Simulation summary

r2SCAN with HSE06 band edges gives a vacancy on the yttrium sublattice in YTa3N6 (P21/m) (remark: further charges may be stable) a trap level E_t − E_v (3-/3+) of 0.71 eV and a trap depth E_c − E_t (3-/3+) of 0.59 eV. r2SCAN with HSE06 band edges gives barium replacing cesium in CsK2Ho(PO4)2 (P-3m1) (remark: 4f levels left out) a trap level E_t − E_v (0/+) of 5.26 eV and a donor ionization energy (0/+) of 1.54 eV. HSE06 gives a vacancy on the vanadium sublattice in α-zinc pyrovanadate (remark: further charges may be stable) a trap level E_t − E_v (3-/2-) of 3.28 eV, a trap depth E_c − E_t (3-/2-) of 0.76 eV, a trap level E_t − E_v (5-/3-) of 3.76 eV and a trap depth E_c − E_t (5-/3-) of 0.27 eV. HSE06 predicts that hydrogen at an interstitial site in Cu2GaBS4 (I-4) has a trap level E_t − E_v (-/+) of 1.19 eV and a trap depth E_c − E_t (-/+) of 1.89 eV. r2SCAN predicts that F on O's site next to Mg on Zr's site in monoclinic ZrO2 (P21/c) (remark: the host may rearrange around F_O–Mg_Zr(+1)) has a trap level E_t − E_v (-/+) of 0.36 eV. HSE06 gives fluorine replacing sulfur in AgCuHgSiS4 (I-4) a trap level E_t − E_v (-/+) of 1.29 eV and a trap depth E_c − E_t (-/+) of 0.17 eV. r2SCAN+rVV10 with HSE06 band edges gives carbon replacing antimony in KSb (P21/c) (4e site (0.32, 0.6, 0.29)) a trap level E_t − E_v (0/+) of 0.27 eV, a donor ionization energy (0/+) of 0.96 eV, an acceptor ionization energy (-/0) of 0.98 eV and a trap depth E_c − E_t (-/0) of 0.25 eV. r2SCAN gives a titanium–phosphorus defect pair (Ti_Mo–P_S) in 2H-molybdenum(IV) sulfide (P63/mmc) (remark: at or just beyond a band edge in HSE06) an acceptor ionization energy (-/0) of -0.14 eV. HSE06 predicts that a zinc–zinc defect pair (Zn_Sn–Zn_Sn) in rutile stannic oxide (P42/mnm) (remark: the host may rearrange around Zn_Sn–Zn_Sn(-2)) has a trap level E_t − E_v (3-/2-) of 2.24 eV and a trap depth E_c − E_t (3-/2-) of 0.60 eV. r2SCAN with HSE06 band edges predicts that F on O's site in RbZr2(PO4)3 (R-3c) (site 36f at 0.05 0.21 0.2) has a trap level E_t − E_v (-/+) of 4.27 eV and a trap depth E_c − E_t (-/+) of 2.06 eV. r2SCAN+rVV10 with HSE06 band edges predicts that a vacancy on the calcium sublattice in Ca5Bi3F (I4/mcm) (at fractional coordinates (0.15, 0.65, 0.14), position 16l) (remark: further charges may be stable) has a trap level E_t − E_v (2-/-) of 0.15 eV and a trap depth E_c − E_t (2-/-) of 0.27 eV. r2SCAN with HSE06 band edges predicts that chlorine replacing oxygen in MgTi2O2(PO4)2 (P21/c) (4e site (0.23, 0.16, 1.0)) (remark: further charges may be stable) has a trap level E_t − E_v (0/+) of 3.68 eV and a donor ionization energy (0/+) of 1.39 eV.